{"formula": "ordered AlP0.5As0.5", "sg": "P1", "xc": "optB86b-vdW", "remark": "doubtful: it includes the strain energy of another functional's geometry", "energy relative to the I-42d ordering [meV atom⁻¹]": 2.780}
{"formula": "CuAlTe2", "sg": "Ama2", "xc": "WC", "remark": "doubtful: it includes the strain energy of another functional's geometry", "energy relative to the I-42d ordering [meV atom⁻¹]": 33.81}